Simulation summary

ScZrCo2Al (Imm2, #44) by r2SCAN => logarithmic volume derivative of the magnetic moment 3.47, bulk modulus (K) 128 GPa
W3Mn20C6 (R-3m, #166) by r2SCAN => logarithmic volume derivative of the magnetic moment 2.26, bulk modulus (K) 146 GPa
LaTa4O12 (Im-3m, #229) by r2SCAN => logarithmic volume derivative of the magnetic moment 0.73, bulk modulus (K) 220 GPa
Ca2CrMoO6 (P21/c, #14) by r²SCAN+U => logarithmic volume derivative of the magnetic moment 0.32, bulk modulus (K) 183 GPa
Cr2GeN (R-3m, #166) by r2SCAN => logarithmic volume derivative of the magnetic moment 1.08, bulk modulus (K) 135 GPa
Ba3BiRu2O9 (C2/c, #15) by r2SCAN => logarithmic volume derivative of the magnetic moment 0.08, bulk modulus (K) 120 GPa
Ba2MgFeO6 (Fm-3m, #225) by r²SCAN+U => logarithmic volume derivative of the magnetic moment 0.37, bulk modulus (K) 125 GPa
CoNiCu (P4/nmm, #129) by r2SCAN => logarithmic volume derivative of the magnetic moment 0.49, bulk modulus (K) 199 GPa
CoPdPt (Cmcm, #63) by r2SCAN => logarithmic volume derivative of the magnetic moment 0.21, bulk modulus (K) 211 GPa
ScTa3Fe8 (R3m) by r2SCAN => logarithmic volume derivative of the magnetic moment 1.26, bulk modulus (K) 176 GPa
Ta6CoRu5 (C2/m, #12) by r2SCAN => logarithmic volume derivative of the magnetic moment 1.10, bulk modulus (K) 256 GPa
Sc3AuIn2 (P4/mmm, #123) by r2SCAN => logarithmic volume derivative of the magnetic moment -0.02, bulk modulus (K) 80.2 GPa